compound; space group; case; method; remark; highest stable charge [e]
monoclinic O2Zr; P2_1/c; N_{O}–F_{i} complex; HSE; "N_O–F_i(+6) can rearrange into a lower defect; the host may rearrange around N_O–F_i(+6); N_O–F_i(+6) may not be converged; N_O–F_i can rearrange into a lower defect; shallow levels aren't counted"; 6